First-principles data

crystal  space group  functional  formation energy from the elements [eV per atom]  experimental value
tetragonal ordered InP0.5As0.5  P-4m2  DFT-PBEsol  -0.2  -
trigonal Sn2TeS6  P-31m  DFT-PBE  -0.2  -
monoclinic B2S3  P2_1/c  DFT (r2SCAN)  -0.5  formation enthalpy = -60.4 kcal/mol (298.15 K, crystalline)
monoclinic Tl2HfSnSe4  C2/c  r2SCAN+rVV10  -0.9  -
cubic Cs2CoTlH6  Fm-3m  DFT (r2SCAN)  -0.1  -
hexagonal LiNiAs  P6_3/mmc  DFT-PBE  -0.5  -
Ga4As3Sb  I-42m  PET-OMAD-S (machine-learned potential)  -0.3  -
Cs2MoRe2As3  Amm2  DFT-PBE  -0.3  -
tetragonal TiNb2Ru3  P4/mmm  MACE-MPA-0 (machine-learned potential)  -0.4  -
TaAs2S2  R3m  r2SCAN+D3  -0.7  -
tetragonal ordered Sn0.5Ge0.5Se2  I-4  DFT-PBEsol  -0.2  -
CICl3  R3m  r2SCAN+D4  -0.1  -
cubic Cu3Tc4O12  Im-3  DFT (r2SCAN)  -1.4  -
hexagonal LiNbO2  P-6m2  DFT (r2SCAN)  -2.6  -
LiTlIn  P4mm  DFT (r2SCAN)  -0.2  -
orthorhombic YBO2Se  Cmc2_1  DFT (r2SCAN)  -2.7  -